Formula	Symmetry	Method	Isochoric heat capacity (50 K) [J/(mol K)]	Isochoric heat capacity (100 K) [J/(mol K)]	Isochoric heat capacity (200 K) [J/(mol K)]	Isochoric heat capacity (298 K) [J/(mol K)]	Isochoric heat capacity (600 K) [J/(mol K)]	Isochoric heat capacity (1000 K) [J/(mol K)]
O8 V3 Zn1	#45	r²SCAN+U	29	89	173	217	270	288